Formula; Space group; Functional; Color coordinate L*; Color coordinate a*; b* (CIELAB color); Chroma in the CIE L*a*b* colour space
Th4Si3S; I4/mmm; r²SCAN; 72; 1; 0.00; 2
Zn9Pd2Y; I41/amd; r²SCAN; 82; 4; 5; 7
Cu3Pd12Ti; P4/mmm; r²SCAN; 84; 2; 4; 5
Pt2HfAl; P63/mmc; r²SCAN; 66; 8; -4; 9
AuHf4Si4; C2/m; r²SCAN; 75; 1; 1; 2
Cu2Mg2La; C2/m; r²SCAN; 83; -2; 7; 7
Y8NiSn2; C2/m; r²SCAN; 74; 2; 2; 2
RuMoNb4; P4/mmm; r²SCAN; 83; -1; 1; 1